First-principles data

We ran r2SCAN on orthorhombic Y₆Cu₅Au (Cmmm, #65) and found that its real part of the relative permittivity at 633 nm is -3.5 and its imaginary dielectric function ε2(633 nm) is 5.5.
When monoclinic Hf₂Pd₄Cu₃ (C2/m, #12) is calculated with r2SCAN, the real part of the relative permittivity at 633 nm is 4.5 and the imaginary dielectric function ε2(633 nm) is 22.